Task: estimate the PBE result for NbSi2Zr [Pmc2_1, No. 26].
Answer: volume of the conventional unit cell (16 atoms) 265.8 Å³

Task: estimate the MACE-MPA-0 (machine-learned potential) result for Al3InP4 [Amm2, No. 38].
Answer: volume of the conventional unit cell (16 atoms) 353.7 Å³

Task: estimate the r2SCAN result for As2LaNi [P4/nmm, No. 129].
Answer: volume of the conventional unit cell 163.7 Å³ and number of formula units Z 2

Q: What does HSEsol give for europium(III) fluoride [Pnma, No. 62]?
A: The volume of the conventional unit cell (16 atoms) is 198.4 Å³ and the volume per atom is 12.40 Å³.

Task: estimate the r2SCAN result for AsIn3P2 [Imm2, No. 44].
Answer: volume of the conventional unit cell (12 atoms) 319.6 Å³

Q: What does PBE give for Nb3Si8Ta [C222, No. 21]?
A: The volume of the conventional unit cell (24 atoms) is 354.4 Å³.

Task: estimate the r2SCAN+U result for iron(II) oxide [I4_1/acd, No. 142].
Answer: volume of the conventional unit cell (32 atoms) 329.9 Å³

Task: estimate the PBE result for lanthanum oxychloride [P4/nmm, No. 129].
Answer: volume of the conventional unit cell 120.4 Å³ and number of formula units Z 2

Q: What does PBE give for TiW3 [Cmmm, No. 65]?
A: The volume of the conventional unit cell is 128.7 Å³, the number of formula units Z is 2 and the volume per atom is 16.09 Å³.

Q: What does PBEsol give for zirconium silicate [Pmmm, No. 47]?
A: The volume of the conventional unit cell (12 atoms) is 126.5 Å³ and the volume per atom is 10.54 Å³.

Q: What does PBEsol give for NbSi4Ti [F222, No. 22]?
A: The volume of the conventional unit cell is 338.3 Å³ and the number of formula units Z is 4.

Q: What does vdW-DF2 give for antifluorite sodium selenide?
A: The volume of the conventional unit cell (12 atoms) is 326.6 Å³ and the volume per atom is 27.22 Å³.